Simulation summary

compound & space group & method & mean interband ε2 from 800 to 2500 nm \\
\hline
Nb$_2$IrSi$_2$ & No. 127 & DFT (r2SCAN) & 27 \\
LuFe4Al8 & I4/mmm & DFT (r2SCAN) & 33 \\
Hf$_2$Cu$_2$Zn$_{15}$ & No. 166 & DFT (r2SCAN) & 44 \\
RuPt$_2$Al$_4$ & No. 166 & DFT (r2SCAN) & 20 \\